{"compound": "CsLaSe4", "space_group": "P4/nbm", "method": "r2SCAN+rVV10", "formation energy [eV per atom]": -1.44}
{"compound": "C10H16BrN2S4Sb", "space_group": "P-1", "method": "r2SCAN+rVV10", "formation energy [eV per atom]": -0.14}